Simulation summary

With DFT (r2SCAN), we obtain for Hf2Rh5GaB2 (space group P4/mbm) a Ga 4p PDOS per atom integrated over occupied states of 2.3, a DOS-weighted average of E − EF over occupied Ga 4p states of -4.02 eV, a B 2p PDOS per atom integrated over occupied states of 2.5 and a DOS-weighted average of E − EF over occupied B 2p states of -5.01 eV.
With DFT (r2SCAN), we obtain for Cr2Rh3Pt3 (space group Pmmm) a Cr 3d PDOS per atom integrated over occupied states of 4.9, a DOS-weighted average of E − EF over occupied Cr 3d states of -2.34 eV, a Rh 4d PDOS per atom integrated over occupied states of 8.3, a DOS-weighted average of E − EF over occupied Rh 4d states of -2.90 eV, a Pt 5d PDOS per atom integrated over occupied states of 8.9 and a DOS-weighted average of E − EF over occupied Pt 5d states of -3.99 eV.
With r2SCAN+rVV10, we obtain for ZrSe2S (space group P21/m) a Zr 4d PDOS per atom integrated over occupied states of 2.8, a Se 4p PDOS per atom integrated over occupied states of 4.4, a band center ε_4p − E_VBM of occupied Se states of -2.82 eV, a S 3p PDOS per atom integrated over occupied states of 4.3 and a band center ε_3p − E_VBM of occupied S states of -3.61 eV.
Calculations on Mg3As2 (magnesium arsenide) (space group R-3c) with DFT (r2SCAN) yield an As 4s PDOS per atom integrated over occupied states of 1.8, a band center ε_4s − E_VBM of occupied As states of -10.27 eV, an As 4p PDOS per atom integrated over occupied states of 5.0 and a band center ε_4p − E_VBM of occupied As states of -2.09 eV.
Calculations on NiCuGa4 (space group I4/mcm) with DFT (r2SCAN) yield a Ni 3d PDOS per atom integrated over occupied states of 8.9, a DOS-weighted average of E − EF over occupied Ni 3d states of -2.29 eV, a Cu 3d PDOS per atom integrated over occupied states of 9.7, a DOS-weighted average of E − EF over occupied Cu 3d states of -3.61 eV, a Ga 4s PDOS per atom integrated over occupied states of 1.2 and a DOS-weighted average of E − EF over occupied Ga 4s states of -6.20 eV.
Calculations on MnFeTi2O6 (space group P1) with r2SCAN+U yield an O 2p PDOS per atom integrated over occupied states of 5.0 and a band center ε_2p − E_VBM of occupied O states of -4.03 eV.
Calculations on Sr3CaRe2N6 (space group P-3m1) with DFT (r2SCAN) yield a Re 5d PDOS per atom integrated over occupied states of 4.7, a band center ε_5d − E_VBM of occupied Re states of -3.52 eV, a N 2p PDOS per atom integrated over occupied states of 4.3 and a band center ε_2p − E_VBM of occupied N states of -2.64 eV.
Calculations on Pd14AuAl (space group Amm2) with DFT (r2SCAN) yield a Pd 4d PDOS per atom integrated over occupied states of 9.3, a DOS-weighted average of E − EF over occupied Pd 4d states of -2.52 eV, an Au 5d PDOS per atom integrated over occupied states of 9.7, a DOS-weighted average of E − EF over occupied Au 5d states of -4.50 eV, an Al 3p PDOS per atom integrated over occupied states of 2.0 and a DOS-weighted average of E − EF over occupied Al 3p states of -4.04 eV.
With DFT (r2SCAN), we obtain for Zr6MoIn5 (space group P2/m) a Zr 4d PDOS per atom integrated over occupied states of 3.1, a DOS-weighted average of E − EF over occupied Zr 4d states of -1.61 eV, a Mo 4d PDOS per atom integrated over occupied states of 5.3, a DOS-weighted average of E − EF over occupied Mo 4d states of -1.50 eV, an In 5s PDOS per atom integrated over occupied states of 1.1 and a DOS-weighted average of E − EF over occupied In 5s states of -6.11 eV.
Calculations on Fe3Ni2N (space group P4132) with DFT (r2SCAN) yield a Fe 3d PDOS per atom integrated over occupied states of 6.6, a DOS-weighted average of E − EF over occupied Fe 3d states of -3.18 eV, a Ni 3d PDOS per atom integrated over occupied states of 8.8, a DOS-weighted average of E − EF over occupied Ni 3d states of -2.41 eV, a N 2p PDOS per atom integrated over occupied states of 4.4 and a DOS-weighted average of E − EF over occupied N 2p states of -6.39 eV.
Calculations on NbCoAuZn (space group P4mm) with DFT (r2SCAN) yield a Zn 3d PDOS per atom integrated over occupied states of 10 and a DOS-weighted average of E − EF over occupied Zn 3d states of -7.48 eV.
With r2SCAN+rVV10, we obtain for SrUO2(TeO3)2 (space group C2/m) a Te 5p PDOS per atom integrated over occupied states of 1.9, a band center ε_5p − E_VBM of occupied Te states of -3.74 eV, an O 2p PDOS per atom integrated over occupied states of 4.8 and a band center ε_2p − E_VBM of occupied O states of -2.23 eV.